DFT results

crystal, symmetry, theory, remark, result
AlNaTe2, "C2/c, monoclinic", r2SCAN+rVV10, -, volume of the conventional unit cell 479.2 Å³; number of formula units Z 4
Ge4SeS3, P-1, r2SCAN meta-GGA, -, unit cell volume 365.1 Å³; number of formula units Z 2; volume per atom 22.82 Å³
Mg6Se5Te, "P3m1, trigonal", DFT (PBE), -, cell volume 337.1 Å³; number of formula units Z 1
SbVO4, "I-4m2, tetragonal", r2SCAN meta-GGA, not the ground state, cell volume V 146.4 Å³; number of formula units Z 2
Tl4TeBr2, "I-42d, tetragonal", r2SCAN+rVV10, -, unit-cell volume (28 atoms) 945.0 Å³
ilmenite-type ZnGeO3, R-3, r2SCAN meta-GGA, -, "unit cell volume (hexagonal axes, Z = 6) 297.0 Å³; volume per atom 9.900 Å³"
rocksalt GaTe, -, r2SCAN meta-GGA, -, unit cell volume 201.1 Å³; number of atoms in the cell 8; volume per atom 25.14 Å³
vacancy-ordered double perovskite TiCs2Cl6, -, PET-OMat-S (machine-learned potential), -, unit cell volume (36 atoms) 1185 Å³
CaSr4Te5, "I4/m, tetragonal", r2SCAN+rVV10, -, unit cell volume 720.6 Å³; number of atoms in the cell 20; volume per atom 36.03 Å³
SnMn2CoO6, "R3, rhombohedral", MACE-MPA-0 (machine-learned potential), -, conventional cell volume (hexagonal axes) 331.7 Å³; number of atoms in the cell 30
InTi3, "I4/mmm, tetragonal", CHGNet 0.3.0 (machine-learned potential), -, unit cell volume (Z = 2) 145.8 Å³
PbI2, P-3m1, r2SCAN+rVV10, -, unit cell volume (Z = 3) 382.3 Å³; volume per atom 42.48 Å³
AuCaBi, F-43m, rev-vdW-DF2, -, cell volume 334.4 Å³; number of atoms in the cell 12; volume per atom 27.87 Å³
AuPtAs2, "P-3m1, trigonal", PET-OMat-S (machine-learned potential), -, unit cell volume (Z = 1) 78.97 Å³
BaNi3Co2O10, Cmcm, r2SCAN+U+rVV10, -, unit-cell volume 830.1 Å³; number of atoms in the cell 64; volume per atom 12.97 Å³
WRb2ClI2Br3, "Fmm2, orthorhombic", PET-OMAD-S (machine-learned potential), -, conventional cell volume (Z = 4) 1187 Å³
GeSiN2O, "Cm, monoclinic", SevenNet-l3i5+D3(BJ) (machine-learned potential), -, unit-cell volume 127.7 Å³; number of atoms in the cell 10; volume per atom 12.77 Å³
In2AgLiSe4, "C2, monoclinic", SevenNet-0 (machine-learned potential), -, unit-cell volume (Z = 2) 448.8 Å³
Ni4Ca4Si3Ge, "R3, rhombohedral", DFT (PBEsol), -, "unit-cell volume (hexagonal axes, 36 atoms) 677.6 Å³; volume per atom 18.82 Å³"
TeO3, Cmcm, HSE06 hybrid DFT, -, volume of the unit cell 637.0 Å³; number of formula units Z 12; volume per atom 13.27 Å³
LaIBr2, "Cmcm, orthorhombic", r2SCAN+rVV10, -, cell volume V (16 atoms) 518.9 Å³
DyOI, P4/nmm, r2SCAN+rVV10, -, cell volume (6 atoms) 140.2 Å³
LiBC, P-6m2, PET-OMAD-S (machine-learned potential), -, unit cell volume 22.55 Å³; number of atoms in the cell 3
AlGaNiZn, "P4mm, tetragonal", SCAN, -, cell volume (4 atoms) 52.98 Å³
Al2Ag5, "R-3m, rhombohedral", EAM (force field), -, "unit cell volume (hexagonal axes, Z = 3) 353.3 Å³"
La2Sb, "P4/nmm, tetragonal", r2SCAN meta-GGA, -, volume of the conventional unit cell 200.8 Å³; number of formula units Z 2; volume per atom 33.47 Å³
AlPtNd, "Pnma, orthorhombic", r2SCAN meta-GGA, -, unit cell volume (12 atoms) 250.7 Å³
Ga3V2Ti, "Cmmm, orthorhombic", HSE06 hybrid DFT, -, unit cell volume (Z = 2) 171.2 Å³
SnAlFeMn, "I-4m2, tetragonal", r2SCAN meta-GGA, -, unit cell volume 121.8 Å³; number of atoms in the cell 8
HfGeO4, "Pmn2_1, orthorhombic", MACE-MPA-0 (machine-learned potential), -, cell volume V 129.4 Å³; number of formula units Z 2; volume per atom 10.78 Å³
AlB7As8, "Pmm2, orthorhombic", r2SCAN+D3(BJ), -, volume of the conventional unit cell 309.7 Å³; number of atoms in the cell 16; volume per atom 19.36 Å³
BeMg2BN3, "P6_3/mmc, hexagonal", r2SCAN meta-GGA, -, cell volume V (14 atoms) 150.6 Å³